Computed values

Ti2FeRh2CuAl2 (space group P-4m2)
functional: r2SCAN meta-GGA
occupation n_3d per Cu atom: 9.7
occupied Cu 3d band center relative to the Fermi level: -3.69 eV
occupation n_3p per Al atom: 2.5
occupied Al 3p band center relative to the Fermi level: -3.46 eV

YbCo2Ge2 (space group I4/mmm)
functional: r2SCAN meta-GGA
mean atoms-in-molecules (AIM) charge on Yb: 1.46 e
mean atoms-in-molecules (AIM) charge on Co: -0.25 e
mean atoms-in-molecules (AIM) charge on Ge: -0.48 e

NpICl$_{3}$ (space group P2$_{1}$/m)
functional: r²SCAN+rVV10
effective mass of electrons: 14.00 m0

CrKCs$_{2}$F$_{6}$ (space group Fm$\bar{3}$m)
functional: DFT (PBEsol)
net magnetic moment μ: 0.30 μ_B/atom

Zn$_{4}$AuAg$_{3}$Ba$_{2}$ (space group P$\bar{4}$m2)
functional: r2SCAN meta-GGA
maximum ρλ over the transport axes: 25.8 ×10⁻¹⁶ Ω m²

Zn$_{3}$Pt$_{2}$Ca (space group P6/mmm)
functional: r2SCAN meta-GGA
cell volume per atom: 17.4 Å3/atom

RhRuLa$_{2}$B$_{2}$N$_{2}$ (space group P$\bar{4}$m2)
functional: r2SCAN meta-GGA
absolute value of eQV_zz/h at the boron nucleus: 1.42 MHz
highest NQR transition frequency for B: 0.717 MHz
V$_{zz}$(N): -0.84 ×10²¹ V/m²
electric field gradient asymmetry η at the nitrogen nucleus: 0.32
absolute value of eQV_zz/h at the nitrogen nucleus: 0.416 MHz
highest NQR transition frequency for N: 0.345 MHz

MnLaBaN$_{4}$ (space group P2$_{1}$/m)
functional: r2SCAN meta-GGA
wavenumber of the highest-lying longitudinal polar phonon: 904 1/cm

SnK$_{4}$Br$_{6}$ (space group R$\bar{3}$c)
functional: r²SCAN+rVV10
effective mass of electrons: 3.50 m0

C12H13Br2N3Pd (space group P-1)
functional: r²SCAN+rVV10
effective mass of electrons: 3.50 m0

a-(SiO$_{2}$)$_{0.817}$(Li$_{2}$O)$_{0.142}$(B$_{2}$O$_{3}$)$_{0.041}$
functional: r²SCAN+rVV10
remark: a learned potential made the glass
volumetric mass density: 2.200 g/cc
tensile modulus: 53.143 GPa
average cation coordination number: 3.792
mean bond length ⟨d⟩: 1.683 Å
formation energy per atom: -2.854 eV atom⁻¹

Cu$_{5}$Pd$_{6}$Mg (space group Cmmm)
functional: r2SCAN meta-GGA
occupation n_4d per Pd atom: 9.5
occupied Pd 4d band center relative to the Fermi level: -2.60 eV
occupation n_3d per Cu atom: 9.8
occupied Cu 3d band center relative to the Fermi level: -2.04 eV

K2Ac2US6 (space group C2/m)
functional: r²SCAN+rVV10
U-site μ$_{spin}$ magnitude (incl. SOC): 1.78 μB
total m$_{s}$ (with SOC): 1.89 μB per formula unit

CuAl$_{2}$(101) deposited on BaS(100)
functional: r²SCAN+rVV10 with HSE06 band edges
remark: this method failed a lab check: a barrier's change between two metals on one substrate
n-type SBH: 0.36 eV
p-type SBH: 2.71 eV

Ga$_{2}$Ir$_{3}$La$_{3}$ (space group Cmcm)
functional: r2SCAN meta-GGA
volume-normalised absorption cross-section of a small spherical particle in water over 400–700 nm: 14 μm²/μm³
volume-normalised absorption cross-section of a small spherical particle in water over 700–1350 nm: 5.5 μm²/μm³

B2 NiMn (space group Pm-3m), Pb substituting for Ni, 1 in 16
functional: r2SCAN meta-GGA
density of states within about 0.4 eV of the Fermi energy: 0.505 states/eV per atom
near-E$_{F}$ spin polarization: -37.62 %
largest on-site spin moment: 3.902 μB

PdNi$_{3}$Mg$_{3}$O$_{8}$ (space group R$\bar{3}$m)
functional: r²SCAN+U
effective mass of electrons: 0.94 m0

Zn3Se2S (space group Cc), Se on Zn's site, site 4a at 0.0 0.24 0.51, in the growth that favours it most
functional: r²SCAN with HSE06 band edges
remark: further charges may be stable
formation energy for E$_{F}$ in the middle of the band gap: 2.06 eV

GaAs(100)/c-BN(100)
functional: r²SCAN+rVV10
interfacial work of separation: 2.17 J/m^2
shortest interatomic distance across the interface: 1.89 Å
interface dipole potential: -1.28 eV

AlNi$_{5}$Sc$_{6}$ (space group Cmmm)
functional: r2SCAN meta-GGA
Sc 3d projected DOS at the Fermi level (states/eV per Sc atom): 0.59
Ni 3d projected DOS at the Fermi level (states/eV per Ni atom): 0.50
Al 3p projected DOS at the Fermi level (states/eV per Al atom): 0.58

BiAu$_{3}$Sr$_{2}$ (space group Fmmm), (1 1 3) slab
functional: r2SCAN meta-GGA
workfunction: 3.59 eV

Ir$_{4}$Sr$_{3}$Si$_{4}$ (space group Immm)
functional: r2SCAN meta-GGA
E$_{form}$: -0.80 eV atom⁻¹

InAs$_{0.062}$N$_{0.938}$ (space group P6$_{3}$mc), randomly substituted solid solution
functional: r2SCAN meta-GGA
E$_{form}$: -0.07 eV atom⁻¹

Sr4Zr3TiO12 (space group P-1), O vacancy, site 2i at 0.44 0.49 0.26, in the growth that favours it most
functional: r²SCAN with HSE06 band edges
remark: further charges may be stable
energy of formation for net charge +2 with the electron chemical potential at the VBM: -6.88 eV
energy of formation for net charge 0 with the electron chemical potential at the VBM: 1.33 eV

Hg$_{4}$MgSe$_{4}$Te (space group I$\bar{4}$m2)
functional: vdW-DF2
remark: without LO-TO splitting
highest optical phonon frequency at Γ: 246 1/cm

amorphous Zr$_{80}$Ti$_{20}$ alloy (at.%)
functional: r2SCAN meta-GGA
remark: a learned potential made the glass
resistivity ρ at 300 K (Kubo-Greenwood): 149 uOhm cm

VNiCo$_{4}$S$_{8}$ (space group R3m)
functional: PBEsol+DMFT
largest local d moment surviving at long times in the paramagnet: 1.559 μB
largest instantaneous d-shell magnetic moment: 1.921 μB

ZnErAsO (space group P4/nmm), (0 0 1) slab, terminated by a half layer of Zn over As
functional: r2SCAN meta-GGA
remark: 4f levels left out
isotropic surface stress f (tensile positive): -0.3 N/m

Mg2NbRh3 (space group P-3m1), (10-12) surface, ending in Mg2NbRh3 over Mg2NbRh3
functional: r2SCAN meta-GGA
workfunction: 4.46 eV

TiCaKCl$_{6}$ (space group C2/c)
functional: r²SCAN+U+rVV10
mean Bader atomic volume of potassium: 21.5 Å³
mean Bader atomic volume of calcium: 13.1 Å³
mean Bader atomic volume of titanium: 9.6 Å³
mean Bader atomic volume of chlorine: 34.4 Å³

AgFeCl5 (space group C2/c), (-111) surface
functional: r²SCAN+rVV10
γ$_{surf}$: 0.19 J/m^2

CdI2-type hafnium disulphide
functional: HSE06+D3
cell volume per atom: 21.2 Å3/atom